DFT results

DFT-r2SCAN predicts that Pd$_{7}$ScGe$_{2}$ (I4/mmm) has a CIELAB lightness of 80, a CIE a* of -3, a CIE b* of 1 and a chroma C* of 3.
DFT-r2SCAN gives YRhIrGe2 (I-4m2) a CIELAB lightness of 74, a CIE a* of 2, a CIE b* of 4 and a chroma C* of 4.
DFT-r2SCAN gives Zn$_{16}$MgCa$_{2}$ (R3m) a CIELAB lightness of 87, a CIE a* of -1, a CIE b* of -2 and a chroma C* of 3.
DFT-r2SCAN predicts that RhPt$_{2}$ZnO$_{6}$ (Cmmm) has a CIELAB lightness of 62, a CIE a* of 3, a CIE b* of -8 and a chroma C* of 8.